DFT results

[rev-vdW-DF2] SnPbO2 (space group P4/nmm), sheet, 2 layers: cleavage energy Ecl = 0.40 J/m2
[r2SCAN+D3(BJ)] NbSnS4 (space group P2/m), 2D sheet, 1 layer: cleavage energy Ecl = 0.35 J/m2
[r2SCAN+D3(BJ)] ordered W0.25Mo0.75S2 (space group Cm), 2D sheet, 1 layer: cleavage energy Ecl = 0.44 J/m2
[r2SCAN+D3(BJ)] ordered GaTe0.5S0.5 (space group R3m), 2D sheet, 1 layer: cleavage energy Ecl = 0.28 J/m2
[PBE+D3(BJ)] BiSbSe3 (space group R3m), 2D sheet, 1 layer: cleavage energy Ecl = 0.42 J/m2
[r2SCAN+D3(BJ)] copper(II) selenide (space group P4/nmm), 2D sheet, 1 layer: cleavage energy Ecl = 0.63 J/m2
[PBE+D3(BJ)] ordered WS1.5Te0.5 (space group Pmn21), 2D sheet, 4 layers: cleavage energy Ecl = 0.71 J/m2
[PBE+D3(BJ)] SiSSe (space group P3m1), sheet, 5 layers: cleavage energy Ecl = 0.40 J/m2
[optB88-vdW] titanium disulfide (space group P-3m1), 2D sheet, 2 layers: cleavage energy Ecl = 0.48 J/m2
[PBE+D3(BJ)] SnSSe (space group C2/m), 2D sheet, 2 layers: cleavage energy Ecl = 0.34 J/m2
[PET-OMat-S+D3(BJ) (machine-learned potential)] MoSSe (space group P-3m1), 2D sheet, 1 layer: cleavage energy Ecl = 0.52 J/m2
[PBE+D3(BJ)] HfZr2S6 (space group C2/m), 2D sheet, 2 layers: cleavage energy Ecl = 0.42 J/m2
[optB88-vdW] TiSnSe4 (space group Pmn21), sheet, 4 layers: cleavage energy Ecl = 0.38 J/m2
[PET-MAD-S 1.6+D3(BJ) (machine-learned potential)] In2SeS (space group R3m), sheet, 2 layers: cleavage energy Ecl = 0.32 J/m2
[PBE+D3(BJ)] BiNbC2 (space group R3m), 2D sheet, 1 layer: cleavage energy Ecl = 0.51 J/m2
[PBE+D4] In2Te3 (space group R-3m), sheet, 3 layers: cleavage energy Ecl = 0.54 J/m2
[DFT (LDA)] orthorhombic germanium selenide, 2D sheet, 2 layers (remark: doubtful): cleavage energy Ecl = 0.41 J/m2
[PBEsol+D3(BJ)] bismuth telluride (space group R-3m), 2D sheet, 2 layers: cleavage energy Ecl = 0.82 J/m2
[MACE-MPA-0+D3(BJ) (machine-learned potential)] Sb4Se3Te3 (space group Pm), sheet, 2 layers: cleavage energy Ecl = 0.47 J/m2
[MACE-MPA-0+D3(BJ) (machine-learned potential)] HfPtS4 (space group P2/m), 2D sheet, 1 layer (remark: doubtful: the cell's symmetry or starting geometry may have kept it from a lower structure): cleavage energy Ecl = 0.55 J/m2
[r2SCAN+D3(BJ)] NbW2S6 (space group Cm), sheet, 1 layer: cleavage energy Ecl = 0.49 J/m2
[PBE+D3(BJ)] Bi3SbTe6 (space group Pm), sheet, 2 layers: cleavage energy Ecl = 0.45 J/m2
[PET-OMat-S+D3(BJ) (machine-learned potential)] ordered In0.75Ga0.25Se (space group Pm), 2D sheet, 2 layers: cleavage energy Ecl = 0.32 J/m2
[PBE+D3(BJ)] MoReS4 (space group C2/m), sheet, 2 layers: cleavage energy Ecl = 0.59 J/m2
[PBE+D3(BJ)] Sb4AsTe4Br (space group Cm), 2D sheet, 1 layer: cleavage energy Ecl = 0.42 J/m2
[rev-vdW-DF2] AuTlI4 (space group P21/c), 2D sheet, 2 layers: cleavage energy Ecl = 0.20 J/m2
[DFT (LDA)] α-lead(II) oxide, 2D sheet, 2 layers: cleavage energy Ecl = 0.33 J/m2
[PBE+D3(BJ)] ordered BiSbSe1.5Te1.5 (space group Cm), 2D sheet, 1 layer: cleavage energy Ecl = 0.45 J/m2
[MACE-MPA-0+D3(BJ) (machine-learned potential)] ordered TiNCl0.5Br0.5 (space group Pmm2), 2D sheet, 2 layers: cleavage energy Ecl = 0.33 J/m2
[DFT (LDA)] silicon ditelluride (space group P-3m1), 2D sheet, 1 layer: cleavage energy Ecl = 0.20 J/m2
[MACE-MPA-0+D3(BJ) (machine-learned potential)] AsSbCl3I3 (space group P3), 2D sheet, 2 layers: cleavage energy Ecl = 0.16 J/m2
[DFT (LDA)] ordered W0.5Mo0.5Se2 (space group Pmmn), 2D sheet, 1 layer: cleavage energy Ecl = 0.30 J/m2